SnY3As4 (space group Pm-3m, #221)
functional: OFR2
remark: doubtful: it includes the strain energy of another functional's geometry
energy of mixing from SnAs and YAs in the Fm-3m structure: 78.52 meV/atom